| Formula | Space group | Method | Conventional cell volume [Å³] | Number of atoms in the cell |
|---|---|---|---|---|
| AuLi | #194 | DFT (LDA) | 67.86 | 4 |